FeAl6 (Cmcm) by DFT (r2SCAN) => conventional cell volume 410.5 Å³, number of atoms in the cell 28
ThTe3 (Cmcm, #63) by rev-vdW-DF2 => conventional cell volume 506.7 Å³, number of atoms in the cell 16
CdLi3Na3Br8 (C2/m, #12) by DFT-PBEsol => conventional cell volume (Z = 2) 739.6 Å³
InRbClF3 (Cmcm, #63) by DFT (r2SCAN) => conventional cell volume 517.4 Å³, number of formula units Z 4, volume per atom 21.56 Å³
AlGaY2N4 (Cm, #8) by DFT-PBEsol => conventional cell volume 229.5 Å³, number of formula units Z 2
SnIr5Mn2B2 (P4/mbm, #127) by DFT (r2SCAN) => conventional cell volume (Z = 2) 271.4 Å³
LaMg5Sr4 (P4/mmm, #123) by MACE-MPA-0 (machine-learned potential) => conventional cell volume 352.9 Å³, number of atoms in the cell 10
ordered Mg0.5Zn0.5S (Pna2_1, #33) by hybrid DFT (HSE06) => conventional cell volume (16 atoms) 341.6 Å³